Calculated properties

MnMoVGe (F-43m, no. 216) / r2SCAN meta-GGA (remark: not the ground state; doubtful: it includes the strain energy of another functional's geometry) / heat of formation -0.10 eV atom⁻¹
Sc0.75In0.25NbO4 (P2/c, no. 13), statistically disordered mixed crystal / r2SCAN meta-GGA / heat of formation -3.15 eV atom⁻¹